Simulation summary

tetragonal ordered Sr1.5Ca0.5Mg (space group P4/mmm, No. 123)
functional: r2SCAN
spectral reflectance R(λ) at 450 nm: 56 %
spectral reflectance R(λ) at 550 nm: 48 %
spectral reflectance R(λ) at 633 nm: 57 %
spectral reflectance R(λ) at 650 nm: 61 %

orthorhombic Pt3 Rh1 Sn2 (space group Pmc21, No. 26)
functional: r2SCAN
spectral reflectance R(λ) at 450 nm: 51 %
spectral reflectance R(λ) at 550 nm: 54 %
spectral reflectance R(λ) at 633 nm: 57 %
spectral reflectance R(λ) at 650 nm: 58 %

orthorhombic Cu1 Si1 Ta1 (space group Pnma, No. 62)
functional: r2SCAN
spectral reflectance R(λ) at 450 nm: 47 %
spectral reflectance R(λ) at 550 nm: 48 %
spectral reflectance R(λ) at 633 nm: 47 %
spectral reflectance R(λ) at 650 nm: 48 %

rhombohedral ZnSnAs2 (zinc tin arsenide) (space group R3m, No. 160)
functional: r2SCAN+rVV10
spectral reflectance R(λ) at 450 nm: 36 %
spectral reflectance R(λ) at 550 nm: 37 %
spectral reflectance R(λ) at 633 nm: 37 %
spectral reflectance R(λ) at 650 nm: 37 %

orthorhombic As1 Mg1 Ni2 (space group Cmcm, No. 63)
functional: r2SCAN
spectral reflectance R(λ) at 450 nm: 42 %
spectral reflectance R(λ) at 550 nm: 46 %
spectral reflectance R(λ) at 633 nm: 56 %
spectral reflectance R(λ) at 650 nm: 57 %

tetragonal Al4 Ca2 Cu1 Pd3 (space group P-4m2, No. 115)
functional: r2SCAN
spectral reflectance R(λ) at 450 nm: 68 %
spectral reflectance R(λ) at 550 nm: 73 %
spectral reflectance R(λ) at 633 nm: 74 %
spectral reflectance R(λ) at 650 nm: 77 %

hexagonal Cu1 Ga3 Ge2 Mg3 (space group P-62m, No. 189)
functional: r2SCAN
spectral reflectance R(λ) at 450 nm: 65 %
spectral reflectance R(λ) at 550 nm: 62 %
spectral reflectance R(λ) at 633 nm: 68 %
spectral reflectance R(λ) at 650 nm: 69 %

monoclinic La3 Pt4 Zn2 (space group C2/m, No. 12)
functional: r2SCAN
spectral reflectance R(λ) at 450 nm: 44 %
spectral reflectance R(λ) at 550 nm: 43 %
spectral reflectance R(λ) at 633 nm: 49 %
spectral reflectance R(λ) at 650 nm: 50 %

orthorhombic B4 Fe2 Mo1 (space group Immm, No. 71)
functional: r2SCAN
spectral reflectance R(λ) at 450 nm: 51 %
spectral reflectance R(λ) at 550 nm: 54 %
spectral reflectance R(λ) at 633 nm: 54 %
spectral reflectance R(λ) at 650 nm: 54 %

tetragonal Fe3 Mn1 Ta4 (space group P4/mmm, No. 123)
functional: r2SCAN
spectral reflectance R(λ) at 450 nm: 55 %
spectral reflectance R(λ) at 550 nm: 55 %
spectral reflectance R(λ) at 633 nm: 55 %
spectral reflectance R(λ) at 650 nm: 54 %

monoclinic Cu1 Mg6 Pt5 (space group P2/m, No. 10)
functional: r2SCAN
spectral reflectance R(λ) at 450 nm: 62 %
spectral reflectance R(λ) at 550 nm: 62 %
spectral reflectance R(λ) at 633 nm: 67 %
spectral reflectance R(λ) at 650 nm: 67 %

orthorhombic Au2 Ba1 La1 (space group Pmn21, No. 31)
functional: r2SCAN
spectral reflectance R(λ) at 450 nm: 26 %
spectral reflectance R(λ) at 550 nm: 49 %
spectral reflectance R(λ) at 633 nm: 55 %
spectral reflectance R(λ) at 650 nm: 57 %

tetragonal Al2 Cu2 Hf2 Ni1 Pt1 (space group P-4m2, No. 115)
functional: r2SCAN
spectral reflectance R(λ) at 450 nm: 40 %
spectral reflectance R(λ) at 550 nm: 40 %
spectral reflectance R(λ) at 633 nm: 49 %
spectral reflectance R(λ) at 650 nm: 52 %

tetragonal Au1 Fe1 N1 Ni2 (space group P4/mmm, No. 123)
functional: r2SCAN
spectral reflectance R(λ) at 450 nm: 45 %
spectral reflectance R(λ) at 550 nm: 46 %
spectral reflectance R(λ) at 633 nm: 50 %
spectral reflectance R(λ) at 650 nm: 51 %

Sc4Ni2Pt (space group R-3m)
functional: r2SCAN
spectral reflectance R(λ) at 450 nm: 42 %
spectral reflectance R(λ) at 550 nm: 44 %
spectral reflectance R(λ) at 633 nm: 47 %
spectral reflectance R(λ) at 650 nm: 49 %

C15 TaBe2
functional: r2SCAN
spectral reflectance R(λ) at 450 nm: 47 %
spectral reflectance R(λ) at 550 nm: 45 %
spectral reflectance R(λ) at 633 nm: 60 %
spectral reflectance R(λ) at 650 nm: 62 %